Computed values

Within r²SCAN, a neutral Sr interstitial in NaCl-type strontium sulfide (32-atom cell, S-rich) is found to have a formation energy of 9.6 eV.
Within a learned potential, on slabs that it relaxed and DFT didn't, Si<sub>4</sub>N<sub>5</sub> (space group C2/m) is found to have an area-weighted surface energy of the Wulff shape (MLIP-relaxed slabs, no DFT relaxation) of 1.91 J/m2, a fractional contribution of the dominant facet family to the Wulff surface area, using MLFF-relaxed rather than DFT-relaxed slabs of 46 %, a Wulff shape flatness (MLIP-relaxed slabs, no DFT relaxation) of 1.81 and a sphericity of the equilibrium crystal shape from slabs relaxed with a machine-learning potential rather than DFT of 0.84.
Within HSE06+SOC, the junction between MgTe<sub>0.625</sub>S<sub>0.375</sub> and Cd<sub>0.1875</sub>Zn<sub>0.8125</sub>Te, strained to Zn<sub>0.9375</sub>Mg<sub>0.0625</sub>Te (110) is found to have a conduction band lineup (Cd0.1875Zn0.8125Te measured from MgTe0.625S0.375) of -0.0284 eV, a valence band lineup (MgTe0.625S0.375 measured from Cd0.1875Zn0.8125Te) of -0.947 eV, a calculated band gap of MgTe0.625S0.375 of 2.78 eV and a calculated band gap of Cd0.1875Zn0.8125Te of 1.80 eV.
Ti on Si's site in amorphous Na2Si2O5 was studied in HSE06 (remark: this method failed its lab check; a learned potential made the glass; HSE06 spreads holes too much in silica; often metastable), where its CTL standard deviation across sites, (-1/-2), relative to E<sub>VBM</sub> equals 0.23 eV.
MoW<sub>3</sub>Te<sub>6</sub>Se<sub>2</sub> (space group P-6m2) (at 600 K) was studied in r²SCAN+rVV10, where its median group velocity of heat-carrying phonons along the direction of lowest thermal conductivity equals 1.2 km s⁻¹ and its median relaxation time τ of the heat carriers in the most thermally resistive direction equals 81 ps.
BaGa2Al2 (space group I4/mmm) was studied in r²SCAN, where its average volume per atom equals 23 A^3/atom.
hexagonal GaN(11-20) on top of β-In<sub>2</sub>S<sub>3</sub>(001) was studied in r²SCAN+rVV10 with HSE06 band edges, where its valence band lineup (GaN measured from In<sub>2</sub>S<sub>3</sub>) equals 0.402 eV and its conduction band lineup (GaN measured from In<sub>2</sub>S<sub>3</sub>) equals 1.67 eV.
Within r²SCAN, Pd<sub>4</sub>Se (space group P-42<sub>1</sub>c) is found to have an orientation-averaged linear expansion coefficient α(300 K) of 14.6 ppm/°C, a mean α<sub>L</sub> (300–1000 K) of 15.1 ppm/°C, a direction-averaged linear thermal expansivity at 300 K from a full quasi-harmonic calculation of 16.3 ppm/°C, an electronic part of the thermal expansion of 0.1 ppm/°C, a Gruneisen constant at 300 K of 2.49 and a (∂P/∂T)_V at 300 K of 6.3 MPa/K.
Ga<sub>8</sub>Li<sub>5</sub>NaSb<sub>2</sub>Te<sub>12</sub> (space group P1) was studied in r²SCAN, where its formation enthalpy equals -0.7 eV/atom.
Within r²SCAN, CoIr (space group C2/m) is found to have a mean Bader basin volume V<sub>Bader</sub> of Co of 9.8 Å³ and a mean Bader basin volume V<sub>Bader</sub> of Ir of 15.5 Å³.
Within r²SCAN+rVV10, PmPr<sub>2</sub>K<sub>3</sub>Se<sub>6</sub> (space group C2/m) (remark: 4f levels left out) is found to have an energy above the convex hull of 1 meV/atom and a density ρ of 4.59 g/cm^3.
Within PET-OMat-S (machine-learned potential), AlGa<sub>2</sub>In<sub>2</sub>As<sub>5</sub> (space group I-4m2) (-1.6% biaxial strain in the (001) plane) is found to have a wavenumber of the lowest-lying optical phonon at the Brillouin zone centre (negative if imaginary) of 44.36 cm⁻¹.
BiK<sub>2</sub>Cs<sub>4</sub>P (space group P-6m2) was studied in r²SCAN+rVV10, where its m<sub>h</sub> (∥ ab) equals 2.4 m_e and its m<sub>h</sub>* along c equals 2.3 m_e.
In<sub>2</sub>ZnRh (space group P4<sub>2</sub>/mnm) was studied in HSE06, where its calculated energy band gap equals 0.0 eV.
Within r²SCAN+rVV10, rocksalt manganese sulfide is found to have a density ρ of 4.24 g/cm^3, an E<sub>hull</sub> (compound itself excluded from the hull) of 13 meV/atom and an atomisation energy per atom of 4.36 eV/atom. Measurements on it find a density of 3.99 g/cm³ (α, pycnometry) and a cohesive energy of 773.7 kJ/mol (298 K).
Within r²SCAN, ScHfZrIn (space group P4/nmm) is found to have an unsigned quadrupole coupling constant (QCC) of Hf of 141 MHz, a highest pure quadrupole resonance frequency of hafnium of 29.6 MHz, a principal EFG component V<sub>zz</sub> at the Zr site of -4.79 ×10²¹ V/m², an EFG asymmetry (Zr) of 0.05, an unsigned quadrupole coupling constant (QCC) of Zr of 20.4 MHz and a highest pure quadrupole resonance frequency of zirconium of 6.11 MHz.
Within r²SCAN, LaScCu10 (space group Pmmm) is found to have a CIELAB lightness L* of 77, an a* of 3, a CIE 1976 b* coordinate of 4 and a C* of 5.
Within M05-2X, double perovskite NbLaCa<sub>2</sub>O<sub>6</sub> (+1% uniaxial strain along [001]) is found to have a calculated lowest direct bandgap of 8.396 eV.
Within r²SCAN, barium gadolinium tantalate (space group C2/m) is found to have a n(Ta 5d) per atom summed over filled states of 2.4, an occupied Ta 5d band center relative to the valence band maximum of -3.23 eV, a n(O 2p) per atom summed over filled states of 5.1 and an occupied O 2p band center relative to the valence band maximum of -1.75 eV.
Within r²SCAN, the (1 1 0) facet of In<sub>6</sub>Ba<sub>11</sub>O<sub>3</sub> (space group I4/mcm) (top layer half a layer of Ba, then Ba<sub>4</sub>In<sub>4</sub>) is found to have a workfunction of 2.5 eV.
MgLi<sub>2</sub>Br<sub>4</sub> (space group Cmmm) was studied in r²SCAN shifted to the HSE06 gap, where its long-wavelength refractive index equals 1.81, its high-frequency dielectric constant ε<sub>∞</sub> equals 3.28, its optical constant n at 589 nm equals 1.84, its optical anisotropy Δn in the long-wavelength limit equals 0.010, its optical anisotropy Δn (589 nm) equals 0.011 and its Abbe value equals 38.
Within r²SCAN, Sc<sub>2</sub>LaGe<sub>4</sub> (space group Immm) is found to have a La 5d partial density of states at the Fermi level per eV per La atom of 0.43, a La 4f partial density of states at the Fermi level per eV per La atom of 0.069, a Sc 3d partial density of states at the Fermi level per eV per Sc atom of 0.63, a Ge 4s partial density of states at the Fermi level per eV per Ge atom of 0.014 and a Ge 4p partial density of states at the Fermi level per eV per Ge atom of 0.17.
Al<sub>2</sub>IrFe (space group I4/mmm) was studied in r²SCAN (remark: metallic, and in good metals electrons carry most of the heat), where its Pugh's ratio B/G equals 1.65, its longitudinal sound velocity v<sub>L</sub> equals 6.07 km s⁻¹, its transverse acoustic velocity equals 3.51 km s⁻¹, its average sound velocity equals 3.90 km s⁻¹, its θ<sub>D</sub> equals 496 K and its minimal lattice thermal conductivity (k<sub>min</sub>) equals 1.3 W m⁻¹ K⁻¹.
SnMg<sub>2</sub>S (space group R-3m) was studied in r²SCAN (remark: metallic, and in good metals electrons carry most of the heat), where its Pugh's ratio B/G equals 1.56, its longitudinal sound velocity v<sub>L</sub> equals 5.35 km s⁻¹, its transverse acoustic velocity equals 3.15 km s⁻¹, its average sound velocity equals 3.49 km s⁻¹, its θ<sub>D</sub> equals 376 K and its minimal lattice thermal conductivity (k<sub>min</sub>) equals 0.85 W m⁻¹ K⁻¹.
BiGaNi<sub>2</sub>Zr<sub>2</sub> (space group I-42d) was studied in r²SCAN, where its hole polaron coupling constant (Froehlich alpha) equals 0.254, its hole polaron binding energy equals 7.7 meV, its polaron effective mass m<sub>p</sub>* (holes) equals 1.2 m_e and its ⟨ħω_LO⟩ equals 30 meV.
LiAuSe (space group Fddd) was studied in r²SCAN, where its electron effective mass along [100] equals 0.22 m_e, its electron effective mass along the c axis equals 0.23 m_e and its electron m* (∥ b) equals 0.45 m_e.
trigonal SnSe<sub>2</sub>(0001) on β-ZrMo<sub>2</sub>O<sub>8</sub>(20-1) was studied in r²SCAN+rVV10, where its work of separation equals 0.221 J/m2, its shortest interatomic distance across the interface equals 2.85 Å and its interfacial dipole equals -0.339 eV.
Hf3GeC2 (space group P63/mmc) was studied in PET-MAD-S 1.6 (machine-learned potential), where its formation enthalpy equals -1.0 eV/atom.
Holes in SnPdS (space group Pca2<sub>1</sub>) was studied in r²SCAN+SOC (remark: The undoped crystal's own electrons and holes change the coefficient by 10 μV/K or more up to 10¹⁹ per cm³ at 300 K, up to 10²⁰ at 600 K and up to 10²⁰ at 900 K, and the second set's often at heavier doping and lower temperature too. Those values, of which some even have their sign reversed, hang on the gap, and on giving electrons and holes the same relaxation time. r2SCAN usually makes a gap too narrow. HSE06 gives these bands a gap of 0.33 eV), where its thermoelectric power at 900 K and a carrier density of 1e+18 cm⁻³ equals -62 μV/K, its thermoelectric power at 900 K and a carrier density of 1e+19 cm⁻³ equals -44 μV/K, its thermoelectric power at 900 K and a carrier density of 1e+20 cm⁻³ equals 114 μV/K and its thermoelectric power at 900 K and a carrier density of 1e+21 cm⁻³ equals 132 μV/K.
Within optB88-vdW, WC-type ruthenium monoboride (+3.6% biaxial strain in the (11-20) plane) is found to have a wavenumber of the lowest-lying optical phonon at the Brillouin zone centre (negative if imaginary) of 436.5 cm⁻¹.
Al<sub>0.25</sub>Ga<sub>0.75</sub>As on (001) GaAs with Sb substitution for As at the interface (0.78×10¹⁴ per cm²) was studied in r²SCAN, where its segregation energy E<sub>seg</sub> from the GaAs interior equals 0.00 eV, its segregation energy E<sub>seg</sub> from the Al<sub>0.25</sub>Ga<sub>0.75</sub>As interior equals -0.08 eV and its change in the band discontinuities ΔE<sub>v</sub> and ΔE<sub>c</sub> (Al<sub>0.25</sub>Ga<sub>0.75</sub>As minus GaAs) equals 0.00 eV.
Cu2CoSiS4 (space group I-42m) was studied in r²SCAN shifted to the HSE06 gap, where its calculated excess of the optical onset over the energy gap equals 0.32 eV, its direct absorption edge (α = 10 μm⁻¹) equals 2.52 eV, its α at 589 nm (direct transitions only) equals 0.00 per μm and its ideal solar cell efficiency η (thickness L = 0.5 μm, direct absorption) equals 13.6 %.